Computed values

Al substituting for Zn (AlZn) in Cd1 Mg2 O4 Zn1 (I-42m, #121) was studied in hybrid DFT (HSE06) (remark: further charges may be stable), where its trap level Et − Ev (+/0) equals 2.92 eV and its donor ionization energy (+/0) equals 0.07 eV.
Cr1 F1 La1 O4 (C2/m, #12) was studied in DFT (r2SCAN), where its CBM effective mass equals 2.40 m_0.
Within DFT (r2SCAN), the (11-22) facet of high quartz (silica) (top layer O, then Si) is found to have an O surface-atom displacement along the outward normal, referenced to the slab center of -0.28 Å.
NbC(100) (Fm-3m) deposited on BeAl2O4(010) (Pnma) was studied in r2SCAN+rVV10, where its minimum interfacial distance equals 2.15 Å and its potential step due to the interface dipole equals -0.0781 eV.
Within Boltzmann equation in r2SCAN+U, perovskite yttrium chromite is found to have a wave-like tunneling fraction of the lattice thermal conductivity at 600 K from the Boltzmann transport equation with r2SCAN+U of 12.19 % and a r2SCAN+U BTE mode-averaged phonon linewidth normalized by frequency at 600 K of 3.11 %.
Within DFT (r2SCAN), Ag2 F6 Mg1 Sr1 (P21/c, #14) is found to have a m*h,b of 6.6 m_0 and a hole effective mass at 3° from the a axis of 10 m_0.
A Mg antisite on the W site (MgW) in Mg3 N4 W1 (Pmn21, #31) was studied in r2SCAN with HSE06 band edges, where its unpaired electron number in the q = +3 state equals 1, its unpaired electron number in the q = +2 state equals 0.00, its unpaired electron number in the q = +1 state equals 3, its unpaired electron number in the q = 0 state equals 0.00, its unpaired electron number in the q = -1 state equals 3 and its unpaired electron number in the q = -2 state equals 2.
CoAg3C6As6 (P-31m) was studied in MGGAC (remark: doubtful), where its CBM effective mass equals 2.64 m_0.
Within DFT (r2SCAN), C1 F1 La2 (R3m, #160) is found to have a real dielectric function ε1(633 nm) of 6.3 and an imaginary part of the dielectric function at 633 nm of 7.1.
Mobile holes (h⁺) in Ruddlesden–Popper Ba3Sn2O7 was studied in r2SCAN + SOC, where its thermoelectric power at 600 K and a carrier density of 1e+18 cm⁻³ equals 819 μV/K, its thermoelectric power at 600 K and a carrier density of 1e+19 cm⁻³ equals 620 μV/K, its thermoelectric power at 600 K and a carrier density of 1e+20 cm⁻³ equals 422 μV/K and its thermoelectric power at 600 K and a carrier density of 1e+21 cm⁻³ equals 225 μV/K.
Cl6 H2 Pu1 (C2/c, #15) was studied in hybrid DFT (HSE06), where its theoretical bandgap energy equals 2.35 eV.
Within DFT (PBEsol), chalcopyrite silver aluminum selenide (I-42d, #122) is found to have an elastic constant C44 of 22.01 GPa, a ν (Hill average) of 0.369, an aggregate compressional wave velocity VP of 4.133 km s⁻¹, an isotropic aggregate VS of 1.882 km s⁻¹ and a Debye temperature from elastic constants of 218.7 K.